At the r²SCAN+rVV10 level, KB(OH)4 (I41/a) shows a mass density of 2.16 g/cm^3, a formation energy ΔE_cp relative to the most competing phases of 44 meV/atom and a cohesive energy (E_coh) of 4.43 eV atom⁻¹.

At the PW91 level, TaWMoN3 (P3m1) shows an average DOS within approximately ±0.2 eV of the Fermi level of 0.451 states/eV per atom.

According to G0W0 from r²SCAN, Li2Cd3SiAs4 (P-42m) (start: r²SCAN) has a minimum over k of E_c(k) − E_v(k) in r2SCAN-based G0W0 of 0.97 eV and a smallest vertical gap minus band gap by single-shot GW on r2SCAN orbitals of 0.00 eV.

At the a study of an altermagnet's splitting in HSE06 (with r²SCAN's k-mesh correction) level, Cu2NiF6 (P21/c) (remark: from a coarse k-mesh) shows a mean AM spin splitting at the HSE06 level of 0.037 eV.